Q: What does r2SCAN give for Si in C2/m (+3.6% biaxial strain in the (010) plane)?
A: The lowest Γ-point phonon frequency excluding acoustic modes (imaginary reported as negative) is 111.3 cm-1.

Q: What does PBEsol give for SnZnF6 in No. 148?
A: The lowest Γ-point phonon frequency excluding acoustic modes (imaginary reported as negative) is 104.7 cm-1.